Calculated properties

| formula | symmetry | system | theory | remark | result |
|---|---|---|---|---|---|
| CrVMoO₇ | P1̄ | temperature: 300, grain: 50 | Boltzmann equation in PET-OMat, on a structure that the potential relaxed and DFT didn't | without scattering by spins | lattice thermal conductivity along b at 300 K by the Boltzmann equation in a learned potential 2.11 W/(m K); lattice thermal conductivity along c at 300 K by the Boltzmann equation in a learned potential 2.83 W/(m K); mean lattice thermal conductivity in grains of 50 nm at 300 K by the Boltzmann equation in a learned potential 2.18 W/(m K) |
| SrMgPt₂Al | I4̄m2 | - | r²SCAN | metallic, and in good metals electrons carry most of the heat | bulk over shear modulus 2.91; longitudinal sound speed 3.93 km/s; transverse sound speed 1.91 km/s; mean sound speed 2.14 km/s; Debye temperature 233 K; minimum lattice thermal conductivity 0.57 W/(m K) |
| Ba₈CuAu₃ | R3̄m | - | r2SCAN+rVV10 | - | magnetisation 0.015 T; spin polarisation at Fermi level 5 % |
| MgRuO4 | P21/c | - | r²SCAN | - | elastic constant (C44) 130 GPa; elastic constant (C55) 88.0 GPa; elastic constant (C66) 130 GPa; elastic constant (C15) 18.0 GPa; elastic constant (C25) -41.1 GPa; elastic constant (C35) -0.9 GPa |
| LaPdAlN | P4/nmm | - | r²SCAN | - | shear modulus 52.1 GPa; Young's modulus 137 GPa; Poisson ratio 0.31; density 6.80 g/cm³; hydrostatic bulk modulus 120 GPa; universal anisotropy index 0.67 |
| CaScAg₆ | C2/m | - | r²SCAN | - | interband ε2 (0.5 eV) 97; interband ε2 (0.75 eV) 54; interband ε2 (1 eV) 28; interband ε2 (1.25 eV) 18; interband ε2 (1.5 eV) 13; interband ε2 (2 eV) 11 |
| Ba₃Y₄O₉ | R3 | europium on the yttrium site (EuY) (site 2 of 4), substituted fraction x = 1/8 | SCAN+rVV10 | - | net spin moment of the cell 6 μB; largest spin moment on one atom 6.040 μB |
| Pb₁₆Ti₁₅TaO₄₈ | I4mm | - | r²SCAN | - | volume 13.1 Å³/atom |